First-principles data

| crystal | space group | method | conduction-band-edge spin splitting calculated with HSE06 [meV] | bandgap calculated using HSE06 with SOC [eV] | spin splitting at the top of the valence band with the HSE06 hybrid functional [meV] | linear spin-splitting coefficient at the valence band maximum (HSE06) [eV Å] | HSE06 k-linear spin-splitting coefficient at the CBM [eV Å] | HSE06 lowest direct band gap minus fundamental band gap, both including spin–orbit coupling [eV] |
|---|---|---|---|---|---|---|---|---|
| PbPoO3 | R3c | HSE06 with spin-orbit coupling | 783 | 2.69 | 0.000 | 0.05 | 2.22 | 0.08 |